Simulation summary

tetragonal In₄NbRh₅ (space group P4/mmm, No. 123) / r2SCAN / mean imaginary part of the interband dielectric function from 800 to 2500 nm 32
hexagonal AuC₃Ti₄ (space group P6₃/mmc, No. 194) / r2SCAN / mean net atomic charge of Ti from Bader analysis 1.70 e / mean net atomic charge of Au from Bader analysis -1.10 e / mean net atomic charge of C from Bader analysis -1.90 e
hexagonal FeIn (space group P6/mmm, No. 191) / LAK (remark: doubtful: it includes the strain energy of another functional's geometry) / formation energy 0.17 eV atom⁻¹
monoclinic As₂B₅O₂₆P₄PtV (space group P2, No. 3) / HSE06 / theoretical direct gap Eg^dir 2.33 eV